According to r2SCAN+U+rVV10, cesium nickel oxide (Cs₂NiO₂) (space group I4/mmm, tetragonal) has an energy above hull of 0.0 meV/atom and a density of 4.65 g/cm³.
At the r2SCAN meta-GGA level, potassium scandium tin sulfide (K₃Sc₃SnS₈) (space group R-3m, rhombohedral) shows an energy above hull of 3 meV/atom, a cohesive energy of 4.50 eV/atom, a density of 2.84 g/cm³ and a formation energy with spin-orbit coupling of -1.731 eV/atom.
According to r2SCAN+U+rVV10, SrAg2MnCl6 (space group R-3) has an energy above hull of 50 meV/atom and a density of 3.71 g/cm³.
According to r2SCAN+U, Li₂Al₂CrSbO₈ (space group Cm, monoclinic) has an energy above hull of 0.0 meV/atom, a density of 4.57 g/cm³ and a formation energy with spin-orbit coupling of -2.611 eV/atom.
At the r2SCAN meta-GGA level, potassium cobalt zirconium sulfide (KCoZrS₃) (space group P2₁/m, monoclinic) shows an energy above hull of 0.0 meV/atom, a cohesive energy of 4.80 eV/atom and a density of 3.53 g/cm³.
At the r2SCAN+rVV10 level, RbTl2YI6 (space group R3) shows an energy above hull of 53 meV/atom, a cohesive energy of 3.11 eV/atom, a density of 4.80 g/cm³ and a formation energy with spin-orbit coupling of -1.201 eV/atom.
According to r2SCAN+U, lithium vanadium fluoride (Li₂VF₄) (space group Imma, orthorhombic) has an energy above hull of 28 meV/atom and a density of 3.16 g/cm³.
At the r2SCAN+rVV10 level, rubidium silver vanadium sulfide (Rb₂AgVS₄) (space group Fddd, orthorhombic) shows an energy above hull of 0.0 meV/atom, a cohesive energy of 3.88 eV/atom and a density of 3.46 g/cm³.
According to r2SCAN meta-GGA, Al₄C₂SeS (space group I-4, tetragonal) has an energy above hull of 8 meV/atom, a cohesive energy of 5.02 eV/atom and a density of 3.19 g/cm³.
At the r2SCAN+rVV10 level, RaCuCmSe3 (space group Cmcm) shows an energy above hull of 0.0 meV/atom, a cohesive energy of 4.76 eV/atom, a density of 7.91 g/cm³, a net moment of 0.00 μB per formula unit and a formation energy with spin-orbit coupling of -1.737 eV/atom.
At the r2SCAN+U level, NiSiF₆ (space group R-3, rhombohedral) shows an energy above hull of 0.0 meV/atom and a density of 3.86 g/cm³.
According to r2SCAN+rVV10, holmium indium selenide (HoInSe₂) (space group R-3m, rhombohedral) (remark: 4f levels left out) has an energy above hull of 35 meV/atom and a density of 6.58 g/cm³.
At the r2SCAN+U level, Cr₃Am(BO₃)₄ (space group C2, monoclinic) shows an energy above hull of 14 meV/atom, a density of 5.33 g/cm³ and a formation energy with spin-orbit coupling of -2.686 eV/atom.
According to r2SCAN meta-GGA, praseodymium hafnium sulfide (Pr₂HfS₅) (space group Pnma, orthorhombic) (remark: 4f levels left out) has an energy above hull of 0.0 meV/atom, a density of 5.93 g/cm³ and a formation energy with spin-orbit coupling of -2.184 eV/atom.
According to r2SCAN meta-GGA, strontium zinc bismuth hydride (SrZnBiH) (space group P3m1, trigonal) has an energy above hull of 0.0 meV/atom, a cohesive energy of 2.60 eV/atom, a density of 6.69 g/cm³ and a formation energy with spin-orbit coupling of -0.604 eV/atom.
At the r2SCAN+rVV10 level, rubidium cerium uranium sulfide (Rb₄Ce₃US₈) (space group R-3m, rhombohedral) shows an energy above hull of 0.0 meV/atom, a cohesive energy of 4.97 eV/atom, a density of 4.43 g/cm³ and a formation energy with spin-orbit coupling of -2.025 eV/atom.
At the r2SCAN+rVV10 level, LaH₂I (space group P-3m1, trigonal) shows an energy above hull of 0.0 meV/atom, a cohesive energy of 3.71 eV/atom, a density of 5.35 g/cm³ and a formation energy with spin-orbit coupling of -1.112 eV/atom.
According to r2SCAN meta-GGA, barium calcium indium oxide (Ba₂CaIn₂O₆) (space group I4/mmm, tetragonal) has an energy above hull of 35 meV/atom, a cohesive energy of 4.99 eV/atom and a density of 6.05 g/cm³.
At the r2SCAN+rVV10 level, bismuth tin sulfide (Bi₂Sn₂S₅) (space group P-3m1, trigonal) shows an energy above hull of 58 meV/atom, a cohesive energy of 3.47 eV/atom, a density of 5.94 g/cm³ and a formation energy with spin-orbit coupling of -0.355 eV/atom.
At the r2SCAN+U level, NaMnGe2O6 (space group C2/c) shows an energy above hull of 3 meV/atom and a density of 4.56 g/cm³.
According to r2SCAN meta-GGA, calcium bismuth scandium oxide (CaBiSc₂O₆) (space group R3, rhombohedral) has an energy above hull of 76 meV/atom, a cohesive energy of 5.82 eV/atom, a density of 5.51 g/cm³ and a formation energy with spin-orbit coupling of -2.825 eV/atom.
According to r2SCAN+rVV10, cesium potassium tantalum telluride (CsK₂TaTe₄) (space group I-42m, tetragonal) has an energy above hull of 35 meV/atom, a cohesive energy of 3.56 eV/atom, a density of 4.59 g/cm³ and a formation energy with spin-orbit coupling of -0.940 eV/atom.
According to r2SCAN+U, copper chromium oxide (Cu₆CrO₈) (space group Fm-3m, cubic) has an energy above hull of 96 meV/atom and a density of 5.11 g/cm³.
At the r2SCAN+U level, chromium titanium tantalum oxide (CrTiTaO₆) (space group P-31c, trigonal) shows an energy above hull of 106 meV/atom, a density of 6.56 g/cm³ and a formation energy with spin-orbit coupling of -2.910 eV/atom.